According to r2SCAN, DyFeSi (space group P4/nmm, tetragonal) has a mean net atomic charge of Dy from Bader analysis of 1.41 e, a mean net atomic charge of Fe from Bader analysis of -0.18 e and a mean net atomic charge of Si from Bader analysis of -1.23 e.
According to r2SCAN+SOC, NiRh4ZnIn2 (space group P4/mmm, tetragonal) has a nickel orbital moment m_orb for S ∥ c of 0.088 μB and an orbital contribution to the Ni magnetic moment with spins oriented along the a axis of 0.094 μB.